Calculated properties

Within r²SCAN, Cu3Ba2O5 [Immm] is found to have a shear elastic modulus of 50.3 GPa, a Young's modulus E of 131 GPa, a Poisson ratio (ν) of 0.30, a volumetric mass density of 6.56 g/cm³, a bulk modulus of elasticity of 109 GPa and a universal elastic anisotropy index of 0.61.